Simulation summary

DFT-r2SCAN run on MgScAlO4 [R3m] finished: main component V_zz of the EFG tensor at Mg = 0.58 ×10²¹ V/m², quadrupole asymmetry parameter for magnesium = 0.00, magnitude of the Mg quadrupole coupling constant = 2.79 MHz, max. NQR freq. (Mg) = 0.836 MHz, main component V_zz of the EFG tensor at Sc = 4.07 ×10²¹ V/m², quadrupole asymmetry parameter for scandium = 0.00
DFT-r2SCAN run on magnesium osmium oxide (MgOsO4) [Cmmm] finished: energy above the convex hull = 5 meV atom⁻¹, atomisation energy per atom = 5.26 eV/atom, D_calc = 7.12 g/cc, formation energy E_f calculated with spin–orbit coupling (SOC) = -1.741 eV/atom
DFT-r2SCAN run on Pd-Zn compound Pd3Zn [Pm-3m] finished: ε_2^inter(3 eV) = 9.7, ε_2^inter(5 eV) = 5.3
vdW-DF-C09 run on PbHgS2 [Amm2] finished: frequency of the lowest Γ-point optical mode (negative values denote imaginary frequencies) = 19.15 cm-1